Simulation summary

[r2SCAN+rVV10] orthorhombic K₄BrCl₃ [Cmmm, orthorhombic]: cell volume per atom = 31 Å³/atom
[r2SCAN] orthorhombic Au₄In₃Si [Pmm2, orthorhombic]: cell volume per atom = 20 Å³/atom
[PET-MAD-S 1.6 (machine-learned potential)] tetragonal Hg₄S₂SeTe [I-42m, tetragonal]: cell volume per atom = 29 Å³/atom
[PBEsol] rhombohedral Nb₃Ru₂Mo₂ [R-3m, rhombohedral]: cell volume per atom = 16 Å³/atom